Q: What does DFT (r2SCAN) give for Mg3SeS2 (space group Cc)?
A: The largest longitudinal e is 0.32 C/m², the largest longitudinal d is 5.4 pC/N, the largest shear d is 9.3 pC/N, the size of hydrostatic d is 0.0 pC/N, the largest longitudinal g is 90.0 mV m/N and the largest thickness coupling k2 is 1.8 %.

Task: estimate the DFT (r2SCAN) result for chalcopyrite BeGeP2.
Answer: largest longitudinal e 0.16 C/m², largest longitudinal d 0.9 pC/N, largest shear d 1.7 pC/N, size of hydrostatic d 0.0 pC/N, largest longitudinal g 9.7 mV m/N and largest thickness coupling k2 0.1 %

Task: estimate the r²SCAN+rVV10 and r²SCAN result for In2TeSe2 (space group I4_1md).
Answer: largest longitudinal e 0.13 C/m², largest longitudinal d 6.5 pC/N, largest shear d 9.9 pC/N, size of hydrostatic d 1.3 pC/N, largest longitudinal g 94.5 mV m/N and largest thickness coupling k2 0.8 %

Task: estimate the DFT (r2SCAN) result for HgZnS2 (space group Pmn2_1).
Answer: largest longitudinal e 0.47 C/m², largest longitudinal d 7.0 pC/N, largest shear d 15.8 pC/N, size of hydrostatic d 0.4 pC/N, largest longitudinal g 55.1 mV m/N and largest thickness coupling k2 1.6 %

Task: estimate the DFT (r2SCAN) result for cation-ordered orthorhombic zinc titanium nitride.
Answer: largest longitudinal e 0.89 C/m², largest longitudinal d 7.0 pC/N, largest shear d 7.7 pC/N, size of hydrostatic d 1.3 pC/N, largest longitudinal g 45.4 mV m/N and largest thickness coupling k2 2.3 %

Task: estimate the r²SCAN+rVV10 and r²SCAN result for SrLa2Te4 (space group I-42d).
Answer: largest longitudinal e 0.28 C/m², largest longitudinal d 6.1 pC/N, largest shear d 11.2 pC/N, size of hydrostatic d 0.0 pC/N, largest longitudinal g 35.7 mV m/N and largest thickness coupling k2 0.6 %

Q: What does r²SCAN+rVV10 and r²SCAN give for BaSr3Bi2O (space group I4mm)?
A: The largest longitudinal e is 1.04 C/m², the largest longitudinal d is 22.6 pC/N, the largest shear d is 22.5 pC/N, the size of hydrostatic d is 11.8 pC/N, the largest longitudinal g is 131 mV m/N and the largest thickness coupling k2 is 11.5 %.

Task: estimate the r²SCAN+rVV10 and r²SCAN result for SrGe3Se4 (space group Pm).
Answer: largest longitudinal e 0.81 C/m², largest longitudinal d 14.6 pC/N, largest shear d 28.7 pC/N, size of hydrostatic d 8.9 pC/N, largest longitudinal g 54.5 mV m/N and largest thickness coupling k2 3.5 %

Q: What does r²SCAN+rVV10 and r²SCAN give for Ba3ThSe7 (space group Imm2)?
A: The largest longitudinal e is 0.32 C/m², the largest longitudinal d is 7.9 pC/N, the largest shear d is 17.9 pC/N, the size of hydrostatic d is 0.8 pC/N, the largest longitudinal g is 73.3 mV m/N and the largest thickness coupling k2 is 1.3 %.

Task: estimate the DFT (r2SCAN) result for Mg3CrN4 (space group Pmn21).
Answer: largest longitudinal e 1.24 C/m², largest longitudinal d 13.1 pC/N, largest shear d 15.6 pC/N, size of hydrostatic d 1.9 pC/N, largest longitudinal g 102 mV m/N and largest thickness coupling k2 7.6 %

Q: What does r²SCAN+rVV10 and r²SCAN give for Se (space group C2221)?
A: The largest longitudinal e is 0.24 C/m², the largest longitudinal d is 24.4 pC/N, the size of hydrostatic d is 0.0 pC/N, the largest longitudinal g is 304 mV m/N, the largest thickness coupling k2 is 3.3 % and the largest shear thickness coupling k2 is 12.0 %.

Q: What does r²SCAN+rVV10 and r²SCAN give for Se2S (space group C2)?
A: The largest longitudinal e is 0.55 C/m², the largest longitudinal d is 67.9 pC/N, the largest shear d is 145 pC/N, the size of hydrostatic d is 15.4 pC/N, the largest longitudinal g is 575 mV m/N and the largest thickness coupling k2 is 18.9 %.

Task: estimate the DFT (r2SCAN) result for beryllium sulphide (space group P6_3mc).
Answer: largest longitudinal e 0.28 C/m², largest longitudinal d 1.6 pC/N, largest shear d 2.3 pC/N, size of hydrostatic d 0.0 pC/N, largest longitudinal g 24.5 mV m/N and largest thickness coupling k2 0.6 %